{"formula": "BaZnP2O7", "sg": "P-1", "case": "CB electrons", "xc": "r2SCAN+SOC", "thermopower at 600 K for a doping level of 1e+18 cm⁻³ [μV K⁻¹]": -507, "thermopower at 600 K for a doping level of 1e+19 cm⁻³ [μV K⁻¹]": -311, "thermopower at 600 K for a doping level of 1e+20 cm⁻³ [μV K⁻¹]": -134}
{"formula": "trirutile MgTa2O6", "case": "mobile holes (h⁺)", "xc": "r2SCAN+SOC", "thermopower at 600 K for a doping level of 1e+18 cm⁻³ [μV K⁻¹]": 668, "thermopower at 600 K for a doping level of 1e+19 cm⁻³ [μV K⁻¹]": 470, "thermopower at 600 K for a doping level of 1e+20 cm⁻³ [μV K⁻¹]": 275, "thermopower at 600 K for a doping level of 1e+21 cm⁻³ [μV K⁻¹]": 106}
{"formula": "NaBa2IO6", "sg": "Fm-3m", "case": "electrons", "xc": "r2SCAN+SOC", "thermopower at 600 K for a doping level of 1e+18 cm⁻³ [μV K⁻¹]": -500, "thermopower at 600 K for a doping level of 1e+19 cm⁻³ [μV K⁻¹]": -305, "thermopower at 600 K for a doping level of 1e+20 cm⁻³ [μV K⁻¹]": -130}
{"formula": "Ti2SnO6", "sg": "P-31m", "case": "mobile holes (h⁺)", "xc": "HSE06+SOC", "thermopower at 600 K for a doping level of 1e+18 cm⁻³ [μV K⁻¹]": 733, "thermopower at 600 K for a doping level of 1e+19 cm⁻³ [μV K⁻¹]": 535, "thermopower at 600 K for a doping level of 1e+20 cm⁻³ [μV K⁻¹]": 338, "thermopower at 600 K for a doping level of 1e+21 cm⁻³ [μV K⁻¹]": 160}
{"formula": "LaTaON2", "sg": "Fmmm", "case": "electrons", "xc": "HSE06+SOC", "thermopower at 600 K for a doping level of 1e+18 cm⁻³ [μV K⁻¹]": -608, "thermopower at 600 K for a doping level of 1e+19 cm⁻³ [μV K⁻¹]": -410, "thermopower at 600 K for a doping level of 1e+20 cm⁻³ [μV K⁻¹]": -220, "thermopower at 600 K for a doping level of 1e+21 cm⁻³ [μV K⁻¹]": -72}
{"formula": "BiIn2Te4", "sg": "P4/nnc", "case": "electrons", "xc": "r2SCAN+SOC", "remark": "The undoped crystal's own electrons and holes change the coefficient by 10 μV/K or more up to 10¹⁸ per cm³ at 600 K and up to 10¹⁹ at 900 K, and the second set's often at heavier doping and lower temperature too. Those values, of which some even have their sign reversed, hang on the gap, and on giving electrons and holes the same relaxation time. r2SCAN usually makes a gap too narrow. HSE06 gives these bands a gap of 1.17 eV", "thermopower at 600 K for a doping level of 1e+18 cm⁻³ [μV K⁻¹]": -700, "thermopower at 600 K for a doping level of 1e+19 cm⁻³ [μV K⁻¹]": -515, "thermopower at 600 K for a doping level of 1e+20 cm⁻³ [μV K⁻¹]": -316, "thermopower at 600 K for a doping level of 1e+21 cm⁻³ [μV K⁻¹]": -116}
{"formula": "KLiPO3F·H2O", "sg": "P21/c", "case": "electrons", "xc": "r2SCAN+SOC", "thermopower at 600 K for a doping level of 1e+18 cm⁻³ [μV K⁻¹]": -506, "thermopower at 600 K for a doping level of 1e+19 cm⁻³ [μV K⁻¹]": -310, "thermopower at 600 K for a doping level of 1e+20 cm⁻³ [μV K⁻¹]": -134}
{"formula": "Ba3CaTa2O9", "sg": "P-3m1", "case": "electrons", "xc": "r2SCAN+SOC", "thermopower at 600 K for a doping level of 1e+18 cm⁻³ [μV K⁻¹]": -641, "thermopower at 600 K for a doping level of 1e+19 cm⁻³ [μV K⁻¹]": -445, "thermopower at 600 K for a doping level of 1e+20 cm⁻³ [μV K⁻¹]": -267, "thermopower at 600 K for a doping level of 1e+21 cm⁻³ [μV K⁻¹]": -130}
{"formula": "Tl2SnF6", "sg": "P-3m1", "case": "electrons", "xc": "HSE06+SOC", "thermopower at 600 K for a doping level of 1e+18 cm⁻³ [μV K⁻¹]": -575, "thermopower at 600 K for a doping level of 1e+19 cm⁻³ [μV K⁻¹]": -378, "thermopower at 600 K for a doping level of 1e+20 cm⁻³ [μV K⁻¹]": -191, "thermopower at 600 K for a doping level of 1e+21 cm⁻³ [μV K⁻¹]": -63}
{"formula": "Mg2ZnO3", "sg": "P-3m1", "case": "CB electrons", "xc": "HSE06+SOC", "thermopower at 600 K for a doping level of 1e+18 cm⁻³ [μV K⁻¹]": -442, "thermopower at 600 K for a doping level of 1e+19 cm⁻³ [μV K⁻¹]": -249, "thermopower at 600 K for a doping level of 1e+20 cm⁻³ [μV K⁻¹]": -90}
{"formula": "Ca2Pd3O8", "sg": "R-3m", "case": "mobile holes (h⁺)", "xc": "r2SCAN+SOC", "remark": "The undoped crystal's own electrons and holes change the coefficient by 10 μV/K or more up to 10¹⁹ per cm³ at 900 K, and the second set's often at heavier doping and lower temperature too. Those values, of which some even have their sign reversed, hang on the gap, and on giving electrons and holes the same relaxation time. r2SCAN usually makes a gap too narrow. HSE06 gives these bands a gap of 2.78 eV; The holes are so heavy that they may hop rather than move in bands, which the calculation assumes", "thermopower at 600 K for a doping level of 1e+18 cm⁻³ [μV K⁻¹]": 795, "thermopower at 600 K for a doping level of 1e+19 cm⁻³ [μV K⁻¹]": 597, "thermopower at 600 K for a doping level of 1e+20 cm⁻³ [μV K⁻¹]": 400, "thermopower at 600 K for a doping level of 1e+21 cm⁻³ [μV K⁻¹]": 206}
{"formula": "TbRuAsO", "sg": "P4/nmm", "case": "mobile holes (h⁺)", "xc": "r2SCAN+SOC", "remark": "The undoped crystal's own electrons and holes change the coefficient by 10 μV/K or more up to 10²¹ per cm³ at 300 K, up to 10²¹ at 600 K and up to 10²¹ at 900 K, and the second set's often at heavier doping and lower temperature too. Those values hang on the overlap, and on giving electrons and holes the same relaxation time. r2SCAN can close a real gap. In the DFT code and without spin-orbit coupling, HSE06 gives these bands no gap", "thermopower at 600 K for a doping level of 1e+18 cm⁻³ [μV K⁻¹]": 9, "thermopower at 600 K for a doping level of 1e+19 cm⁻³ [μV K⁻¹]": 9, "thermopower at 600 K for a doping level of 1e+20 cm⁻³ [μV K⁻¹]": 8, "thermopower at 600 K for a doping level of 1e+21 cm⁻³ [μV K⁻¹]": 6}
{"formula": "β-CuI", "sg": "P-3m1", "case": "CB electrons", "xc": "HSE06+SOC", "thermopower at 600 K for a doping level of 1e+18 cm⁻³ [μV K⁻¹]": -406, "thermopower at 600 K for a doping level of 1e+19 cm⁻³ [μV K⁻¹]": -216, "thermopower at 600 K for a doping level of 1e+20 cm⁻³ [μV K⁻¹]": -75}
{"formula": "Cu2MgSiTe4", "sg": "I-42m", "case": "mobile holes (h⁺)", "xc": "HSE06+SOC", "thermopower at 600 K for a doping level of 1e+18 cm⁻³ [μV K⁻¹]": 549, "thermopower at 600 K for a doping level of 1e+19 cm⁻³ [μV K⁻¹]": 352, "thermopower at 600 K for a doping level of 1e+20 cm⁻³ [μV K⁻¹]": 173, "thermopower at 600 K for a doping level of 1e+21 cm⁻³ [μV K⁻¹]": 66}
{"formula": "KScH2As2O8", "sg": "C2/c", "case": "mobile holes (h⁺)", "xc": "HSE06+SOC", "remark": "The holes are so heavy that they may hop rather than move in bands, which the calculation assumes", "thermopower at 600 K for a doping level of 1e+18 cm⁻³ [μV K⁻¹]": 843, "thermopower at 600 K for a doping level of 1e+19 cm⁻³ [μV K⁻¹]": 644, "thermopower at 600 K for a doping level of 1e+20 cm⁻³ [μV K⁻¹]": 446, "thermopower at 600 K for a doping level of 1e+21 cm⁻³ [μV K⁻¹]": 250}
{"formula": "CaBi2O4", "sg": "Imma", "case": "electrons", "xc": "HSE06+SOC", "thermopower at 600 K for a doping level of 1e+18 cm⁻³ [μV K⁻¹]": -653, "thermopower at 600 K for a doping level of 1e+19 cm⁻³ [μV K⁻¹]": -455, "thermopower at 600 K for a doping level of 1e+20 cm⁻³ [μV K⁻¹]": -263, "thermopower at 600 K for a doping level of 1e+21 cm⁻³ [μV K⁻¹]": -98}